Calculated properties

Calculations on cubic ordered In0.75Al0.25P in P-43m (T = 300 K) with r²SCAN yield a cubic force at classical thermal amplitudes (% of harmonic) of 17, a four-phonon percentage of the total scattering rate of heat-carrying phonons of 17 and a coherence contribution to lattice thermal conductivity in percent of 0.00. Calculations on orthorhombic YHfPt4Si2 in Amm2 with r²SCAN yield a principal EFG component Vzz at the Y site of -3.53 ×10²¹ V/m², an yttrium electric field gradient (EFG) asymmetry parameter of 0.30 and a hafnium electric field gradient (EFG) asymmetry parameter of 0.54.